Calculated properties

Task: estimate the r²SCAN result for In2 Mg3 Sc3 in Amm2, No. 38.
Answer: energy above hull 84 meV/atom, cohesive energy 3.00 eV/atom, states at Fermi level 0.44 per eV per atom, unenhanced Sommerfeld coefficient 8.32 mJ/(mol K²) and density 4.03 g/cm³

Task: estimate the r²SCAN result for HfRh6Ga5 in Cmmm.
Answer: energy above hull 6 meV/atom, cohesive energy 5.24 eV/atom, states at Fermi level 0.27 per eV per atom, unenhanced Sommerfeld coefficient 7.6 mJ/(mol K²), density 11.21 g/cm³ and formation energy with spin-orbit coupling -0.804 eV/atom

Q: What does PBEsol+DMFT give for Ag2 Cu2 Ni3 in C2/m, No. 12?
A: The electronic heat capacity coefficient γ is 31.899 mJ/(mol K²).

Task: estimate the r²SCAN result for AuCu3-type YPd3.
Answer: vibrational entropy (50 K) 17.2 J/(mol K), vibrational entropy (100 K) 58.0 J/(mol K), vibrational entropy (200 K) 117.2 J/(mol K), vibrational entropy (298 K) 154.8 J/(mol K), vibrational entropy (600 K) 223.6 J/(mol K) and vibrational entropy (1000 K) 274.4 J/(mol K)

Task: estimate the r²SCAN result for Hg1 Na2 O2 in I4/mmm, No. 139.
Answer: vibrational entropy (50 K) 16.5 J/(mol K), vibrational entropy (100 K) 47.0 J/(mol K), vibrational entropy (200 K) 102.0 J/(mol K), vibrational entropy (298 K) 142.5 J/(mol K), vibrational entropy (600 K) 223.0 J/(mol K) and vibrational entropy (1000 K) 285.0 J/(mol K)

Q: What does r²SCAN give for Cu2 Ga1 Ru1 Sc4 in R-3m, No. 166?
A: The energy above hull is 0.0 meV/atom, the cohesive energy is 4.62 eV/atom, the states at Fermi level is 0.54 per eV per atom, the unenhanced Sommerfeld coefficient is 10.24 mJ/(mol K²) and the density is 5.75 g/cm³.

Task: estimate the r²SCAN result for Ti4V9 in R-3m.
Answer: energy above hull 100 meV/atom, cohesive energy 4.59 eV/atom, states at Fermi level 1.55 per eV per atom, unenhanced Sommerfeld coefficient 47.6 mJ/(mol K²) and density 5.59 g/cm³

Q: What does PET-OMAD-S (machine-learned potential) give for Li1 N2 P1 in I-42d, No. 122?
A: The lowest optical phonon at the zone centre (negative if imaginary) is 302.7 cm⁻¹, the mean linear thermal expansion coefficient at 300 K is 6.199 10⁻⁶/K, the mean Grüneisen parameter at 300 K is 0.951, the heat capacity at constant pressure at 300 K is 58.80 J/(mol K) and the entropy at 298.15 K is 40.64 J/(mol K).